First-principles data

With r²SCAN and r²SCAN+rVV10, we obtain for monoclinic Cd(H2PO4)2·2H2O in P21/c, #14 a static permittivity of 6.
Calculations on monoclinic barium copper oxide Ba2Cu2O3 in C2/m, #12 with r2SCAN yield a static permittivity of 10.